First-principles data

When negative charge carriers (e⁻) in Mg3(BO3)(OH)3 (P6_3/m, no. 176) is calculated with HSE06 with spin–orbit coupling, the S at carrier concentration 1e+18 cm⁻³ and T = 900 K is -606 uV/K, the S at carrier concentration 1e+19 cm⁻³ and T = 900 K is -409 uV/K, the S at carrier concentration 1e+20 cm⁻³ and T = 900 K is -218 uV/K and the S at carrier concentration 1e+21 cm⁻³ and T = 900 K is -64 uV/K. We ran r²SCAN with spin–orbit coupling on free holes in PtP2O6F2 (P-3, no. 147) (remark: The holes are so heavy that they may hop rather than move in bands, which the calculation assumes) and found that its S at carrier concentration 1e+18 cm⁻³ and T = 900 K is 882 uV/K, its S at carrier concentration 1e+19 cm⁻³ and T = 900 K is 684 uV/K, its S at carrier concentration 1e+20 cm⁻³ and T = 900 K is 485 uV/K and its S at carrier concentration 1e+21 cm⁻³ and T = 900 K is 284 uV/K. We ran r²SCAN with spin–orbit coupling on free holes in LiSr2SiO4F (P2_1/m, no. 11) and found that its S at carrier concentration 1e+18 cm⁻³ and T = 900 K is 813 uV/K, its S at carrier concentration 1e+19 cm⁻³ and T = 900 K is 614 uV/K, its S at carrier concentration 1e+20 cm⁻³ and T = 900 K is 416 uV/K and its S at carrier concentration 1e+21 cm⁻³ and T = 900 K is 224 uV/K. We ran HSE06 with spin–orbit coupling on electrons in CaThBr6 (Pmma) and found that its S at carrier concentration 1e+18 cm⁻³ and T = 900 K is -663 uV/K, its S at carrier concentration 1e+19 cm⁻³ and T = 900 K is -465 uV/K, its S at carrier concentration 1e+20 cm⁻³ and T = 900 K is -266 uV/K and its S at carrier concentration 1e+21 cm⁻³ and T = 900 K is -78 uV/K. We ran HSE06 with spin–orbit coupling on negative charge carriers (e⁻) in Ca2Sn3O8 (C2/m, no. 12) and found that its S at carrier concentration 1e+18 cm⁻³ and T = 900 K is -511 uV/K, its S at carrier concentration 1e+19 cm⁻³ and T = 900 K is -315 uV/K and its S at carrier concentration 1e+20 cm⁻³ and T = 900 K is -137 uV/K. When free holes in BiInSe2 (C2/m, no. 12) is calculated with r²SCAN with spin–orbit coupling (remark: The undoped crystal's own electrons and holes change the coefficient by 10 μV/K or more up to 10²⁰ per cm³ at 300 K, up to 10²⁰ at 600 K and up to 10²⁰ at 900 K, and the second set's often at heavier doping and lower temperature too. Those values hang on the overlap, and on giving electrons and holes the same relaxation time. r2SCAN can close a real gap. HSE06 gives these bands no gap), the S at carrier concentration 1e+18 cm⁻³ and T = 900 K is 24 uV/K, the S at carrier concentration 1e+19 cm⁻³ and T = 900 K is 25 uV/K, the S at carrier concentration 1e+20 cm⁻³ and T = 900 K is 38 uV/K and the S at carrier concentration 1e+21 cm⁻³ and T = 900 K is 20 uV/K. We ran r²SCAN with spin–orbit coupling on holes in La2MgPdO6 (P21/c) and found that its S at carrier concentration 1e+18 cm⁻³ and T = 900 K is 822 uV/K, its S at carrier concentration 1e+19 cm⁻³ and T = 900 K is 623 uV/K, its S at carrier concentration 1e+20 cm⁻³ and T = 900 K is 425 uV/K and its S at carrier concentration 1e+21 cm⁻³ and T = 900 K is 229 uV/K. We ran r²SCAN with spin–orbit coupling on negative charge carriers (e⁻) in ordered Cd0.5Zn0.5SnSb2 (I-4, no. 82) (remark: The undoped crystal's own electrons and holes change the coefficient by 10 μV/K or more up to 10¹⁸ per cm³ at 300 K, up to 10¹⁹ at 600 K and up to 10¹⁹ at 900 K, and the second set's often at heavier doping and lower temperature too. Those values hang on the gap, and on giving electrons and holes the same relaxation time. r2SCAN usually makes a gap too narrow) and found that its S at carrier concentration 1e+18 cm⁻³ and T = 900 K is -93 uV/K, its S at carrier concentration 1e+19 cm⁻³ and T = 900 K is -138 uV/K and its S at carrier concentration 1e+20 cm⁻³ and T = 900 K is -170 uV/K. We ran r²SCAN with spin–orbit coupling on negative charge carriers (e⁻) in Ge3Te2Se (P3m1, no. 156) (remark: The undoped crystal's own electrons and holes change the coefficient by 10 μV/K or more up to 10¹⁸ per cm³ at 600 K and up to 10¹⁹ at 900 K, and the second set's often at heavier doping and lower temperature too. Those values hang on the gap, and on giving electrons and holes the same relaxation time. r2SCAN usually makes a gap too narrow. HSE06 gives these bands a gap of 0.57 eV) and found that its S at carrier concentration 1e+18 cm⁻³ and T = 900 K is -134 uV/K, its S at carrier concentration 1e+19 cm⁻³ and T = 900 K is -308 uV/K, its S at carrier concentration 1e+20 cm⁻³ and T = 900 K is -272 uV/K and its S at carrier concentration 1e+21 cm⁻³ and T = 900 K is -153 uV/K. We ran HSE06 with spin–orbit coupling on free holes in Sr2Al2SiO7 (P2_1, no. 4) (remark: The holes are so heavy that they may hop rather than move in bands, which the calculation assumes) and found that its S at carrier concentration 1e+18 cm⁻³ and T = 900 K is 810 uV/K, its S at carrier concentration 1e+19 cm⁻³ and T = 900 K is 612 uV/K, its S at carrier concentration 1e+20 cm⁻³ and T = 900 K is 413 uV/K and its S at carrier concentration 1e+21 cm⁻³ and T = 900 K is 214 uV/K. When free holes in HgIn4As4Se (R3m, no. 160) is calculated with r²SCAN with spin–orbit coupling (remark: The undoped crystal's own electrons and holes change the coefficient by 10 μV/K or more up to 10¹⁹ per cm³ at 300 K, up to 10¹⁹ at 600 K and up to 10²⁰ at 900 K, and the second set's often at heavier doping and lower temperature too. Those values, of which some even have their sign reversed, hang on the gap, and on giving electrons and holes the same relaxation time. r2SCAN can close a real gap), the S at carrier concentration 1e+18 cm⁻³ and T = 900 K is -71 uV/K, the S at carrier concentration 1e+20 cm⁻³ and T = 900 K is 207 uV/K and the S at carrier concentration 1e+21 cm⁻³ and T = 900 K is 111 uV/K. When negative charge carriers (e⁻) in NaTbSe2 (R-3m, no. 166) is calculated with r²SCAN with spin–orbit coupling, the S at carrier concentration 1e+18 cm⁻³ and T = 900 K is -672 uV/K, the S at carrier concentration 1e+19 cm⁻³ and T = 900 K is -474 uV/K, the S at carrier concentration 1e+20 cm⁻³ and T = 900 K is -280 uV/K and the S at carrier concentration 1e+21 cm⁻³ and T = 900 K is -114 uV/K.